Simulation summary

Calculations on Ca3MnN3 (space group Cmcm) with r2SCAN meta-GGA yield a me*[001] of 0.73 m_0, an effective mass of electrons along the crystallographic a axis of 1.0 m_0 and an effective electron mass in the b direction of 3.4 m_0.
Calculations on cerium zirconate (Ce2Zr2O7) (space group Fd-3m) with r2SCAN+U yield an electron DOS mass mde of 6.3 m_0, a Nc at room temperature of 3.9e+20 cm^-3, a spacing of the two lowest conduction bands in the spin channel of the CBM of 0.00 eV, an absolute energy difference between the majority- and minority-spin conduction band edges of 0.03 eV, an effective hole mass for density of states calculations of 17 m_0 and a Nv at room temperature of 1.7e+21 cm^-3.
Calculations on B4CuLi6O10 (space group P-1) with r2SCAN+U yield a fully spin-polarised energy range at the top of the valence band of 0.79 eV and an opposite-spin CBM relative to the overall CBM of 2.58 eV.
With DFT (PBEsol), we obtain for Al2Cu2Ni (space group I4/mmm) a mean atomic volume of 12 A^3/atom.
With HSE06 hybrid DFT, we obtain for electrons in ErAgSn (space group P63mc) a Seebeck coefficient S at room temperature and doping concentration 1e+18 cm⁻³ of -11 μV/K, a Seebeck coefficient S at room temperature and doping concentration 1e+19 cm⁻³ of -11 μV/K, a Seebeck coefficient S at room temperature and doping concentration 1e+20 cm⁻³ of -11 μV/K and a Seebeck coefficient S at room temperature and doping concentration 1e+21 cm⁻³ of -12 μV/K.
Calculations on C2HfNb2(131) (space group C2/c) with r2SCAN meta-GGA yield a surface energy per unit area of 2.1 J/m2.
Calculations on HLiMnO7P2 (space group P-1) with r2SCAN+U yield an absolute value of eQV_zz/h at the manganese nucleus of 28.8 MHz, a highest-frequency Mn NQR line of 7.85 MHz, a principal component of the electric field gradient at the hydrogen site of 2.04 ×10²¹ V/m², an asymmetry parameter of the electric field gradient at H of 0.16, an absolute value of eQV_zz/h at the hydrogen nucleus of 0.141 MHz and a highest-frequency H NQR line of 0.111 MHz.
With r2SCAN meta-GGA, we obtain for B2CoHf2 (space group P4/mbm) an ε2^inter(3 eV) of 18 and an ε2^inter(5 eV) of 9.5.
Calculations on p-type carriers in TiAl3-type Ga3Ta with r2SCAN + spin-orbit coupling (remark: The undoped crystal's own electrons and holes change the coefficient by 10 μV/K or more up to 10²¹ per cm³ at 300 K, up to 10²¹ at 600 K and up to 10²¹ at 900 K, and the second set's often at heavier doping and lower temperature too. Those values, of which some even have their sign reversed, hang on the overlap, and on giving electrons and holes the same relaxation time. HSE06 gives these bands no gap) yield a Seebeck coefficient S at room temperature and doping concentration 1e+18 cm⁻³ of -16 μV/K, a Seebeck coefficient S at room temperature and doping concentration 1e+19 cm⁻³ of -16 μV/K, a Seebeck coefficient S at room temperature and doping concentration 1e+20 cm⁻³ of -12 μV/K and a Seebeck coefficient S at room temperature and doping concentration 1e+21 cm⁻³ of 15 μV/K.
Calculations on FePd2Pt6 (space group P42/mnm) with r2SCAN meta-GGA yield a magnetic moment of 0.6 μB/atom.
Calculations on Ir3Rh (space group I4/mmm) with r2SCAN meta-GGA yield a formation enthalpy of 0.0 eV per atom.
With r2SCAN+rVV10 shifted to the HSE06 gap, we obtain for thallium tribromide (TlBr3) (space group C2/m) a refractive index (589 nm, nearly ⊥ bc plane) of 2.40, a n (E ∥ b, λ = 589 nm) of 2.42 and an index of refraction at 589 nm for light polarized 7° from the c-axis of 2.44.
Calculations on Li3MnV(PO4)2F2 (space group P-1) with r2SCAN+U shifted to the HSE06 gap yield an index of refraction at 589 nm for light polarized 12° from the c-axis of 1.62, a n(589 nm) at 43° from the b axis of 1.70 and a refractive index at 589 nm for light polarized at 47° to a of 1.83.
With HSE06 hybrid DFT, we obtain for Fd-3m Ge(110) on top of F-43m InP(110) (remark: this method missed its lab check) a conduction band offset of Ge with respect to InP of 0.16 eV. Experiment gives the interface of Ge with InP a conduction band offset of 0.04 eV (Ge's edge is the higher, (110) face, amorphous Ge on InP(110), photoemission).
Calculations on AuPtTiZn (space group I-4m2) with vdW-DF yield an average DOS within approximately ±0.2 eV of the Fermi level of 0.787 states/eV per atom and an average band velocity magnitude at EF of 3.917 10⁵ m/s.
With r2SCAN meta-GGA, we obtain for Al2LaZn2(101) (space group I4/mmm) (a half-occupied layer of La termination above Al) a vacuum work function of 3.1 eV.
Calculations on ScY3 (space group P63/mmc) with r2SCAN meta-GGA yield a slope of ln(magnetic moment) vs. ln(volume) of 0.36 and a hydrostatic bulk modulus of 43.6 GPa.
Calculations on O4WY(010) (space group Cmmm) (O termination above YWO2, from the bulk band edges) with HSE06 hybrid DFT yield a surface electron affinity of 4.2 eV.
With Meep, on r2SCAN, we obtain for CaCd4In (space group P6/mmm) an image contrast of the mask's dense lines of 95.7 % and a two-pitch best-focus delta of the mask of 21.5 nm.
Calculations on BaGd2NiO5 (space group Immm) with r2SCAN+U yield a mh* (∥ a) of 0.75 m_0, an effective hole mass along the crystallographic c axis of 3.3 m_0 and a b-axis hole mass mh,b of 8.3 m_0.
With r2SCAN+SOC, we obtain for Zr2PdSb3 (space group P-4m2) a formation enthalpy of -0.7 eV per atom.
Calculations on Pm-3m LaAlO3(110) on Pm-3m Sr3BiN(110) with r2SCAN+rVV10 yield a separation work of 0.79 J/m2, a shortest interatomic distance across the interface of 2.51 Å and an interface dipole Δ of 1.53 eV.
Calculations on BBiCaO4 (space group C2/m) with SevenNet-l3i5 (machine-learned potential) yield a mean atomic volume of 14 A^3/atom.
With MACE-MPA-0 (machine-learned potential), we obtain for O4VW (space group I41md) (ε_[100] = +3%, uniaxial) a strain energy of 7.868 meV/atom and a uniaxial normal stress (compression negative) of 6.855 GPa.